First-principles data

According to LDA, tetragonal Pt3YB (No. 99) has a unit-cell volume (Z = 1) of 75.76 Å³.

According to PET-OMat-S (machine-learned potential), cubic Ni4PdV (No. 216) has a unit cell volume of 286.0 Å³ and a number of formula units Z of 4.